Calculated properties

Compound	Symmetry	Method	Result
intermetallic Fe2PtCu8	C2/m, no. 12	PET-OMat-S (machine-learned potential)	volume of the conventional unit cell (22 atoms) 269.4 Å³
cesium rubidium copper antimonide (Cs3Rb2CuSb2)	R-3m, no. 166	r2SCAN	unit cell volume (hexagonal axes, 24 atoms) 1014 Å³